At the DFT-PBEsol level, CoPdNi2N (P4/mmm) shows a cell volume V of 52.57 Å³, a number of atoms in the cell of 5 and a volume per atom of 10.51 Å³. At the DFT-PBEsol level, Y4Si3Ge (Cm) shows a volume of the conventional unit cell of 340.7 Å³, a number of formula units Z of 2 and a volume per atom of 21.29 Å³. At the r2SCAN+rVV10 level, Mg2SnSiP4 (I-4) shows a unit cell volume of 362.7 Å³, a number of formula units Z of 2 and a volume per atom of 22.67 Å³. According to DFT (r2SCAN), VNi14Sn (P4/mmm) has a cell volume of 178.6 Å³ and a number of atoms in the cell of 16. At the PET-OMat-S (machine-learned potential) level, MnIr4CuCd2 (P4/mmm) shows a unit-cell volume (8 atoms) of 122.6 Å³. At the DFT-PBEsol level, Na2InPS4 (I-42m) shows a unit cell volume of 382.4 Å³, a number of formula units Z of 2 and a volume per atom of 23.90 Å³. At the DFT (r2SCAN) level, TaMoRuRh5 (Amm2) shows a unit cell volume of 227.2 Å³ and a number of atoms in the cell of 16. According to r2SCAN+rVV10, BaCuCmSe3 (Cmcm) has a unit cell volume (24 atoms) of 628.1 Å³. At the r2SCAN+D3(BJ) level, ZrO2 (zirconium(IV) oxide) (R-3m) shows a unit cell volume (hexagonal axes, 27 atoms) of 365.5 Å³. According to PET-OMAD-S (machine-learned potential), Al3PAs2 (I-4m2) has a conventional cell volume (12 atoms) of 264.4 Å³. According to PET-MAD-S 1.6+D3(BJ) (machine-learned potential), Ga5Al2Sb7 (I-4m2) has a unit cell volume (28 atoms) of 800.7 Å³. According to MS1, TaW (P4/nmm) has a unit cell volume of 66.05 Å³ and a number of formula units Z of 2. At the MACE-MPA-0 (machine-learned potential) level, CsRbNa4B2O6 (Pmm2) shows a volume of the unit cell of 206.2 Å³ and a number of formula units Z of 1. According to DFT-PBE, HfGeO4 (hafnium germanate) (Pc) has a cell volume V (Z = 2) of 128.4 Å³. According to EAM (force field), ZrPtNi3Pd (R3m) has a cell volume (hexagonal axes, Z = 3) of 249.0 Å³. At the r2SCAN+rVV10 level, YCd4O(BO3)3 (Cm) shows a unit cell volume of 423.7 Å³, a number of formula units Z of 2 and a volume per atom of 11.77 Å³. According to BEEF-vdW, PbP (P-3m1) (remark: doubtful: it relaxed to a cell whose proportions differ from the given one's by over 8%) has a volume of the conventional unit cell of 108.5 Å³, a number of atoms in the cell of 4 and a volume per atom of 27.12 Å³. According to DFT (r2SCAN), La9Y2Sc (P4/mmm) has a unit cell volume of 441.0 Å³ and a number of atoms in the cell of 12. According to DFT (r2SCAN), LuPtSi (Pnma) has a unit cell volume (Z = 4) of 212.5 Å³. According to r2SCAN+D4, Al2Zr3Te8Cl2 (P-3m1) has a conventional cell volume of 478.6 Å³, a number of atoms in the cell of 15 and a volume per atom of 31.91 Å³. According to r2SCAN+rVV10, Cs2Ag2IBr3 (Amm2) has a unit cell volume of 555.2 Å³, a number of formula units Z of 2 and a volume per atom of 34.70 Å³. At the rev-vdW-DF2 level, NbN (Fm-3m) shows a unit-cell volume of 85.44 Å³ and a number of formula units Z of 4. According to SevenNet-0 (machine-learned potential), Ag2CuIn2 (I4/mmm) has a volume of the conventional unit cell (Z = 2) of 196.0 Å³. At the PET-OMat-S (machine-learned potential) level, Ti2CSn MAX phase (P63/mmc) shows a volume of the unit cell (Z = 2) of 120.5 Å³ and a volume per atom of 15.07 Å³.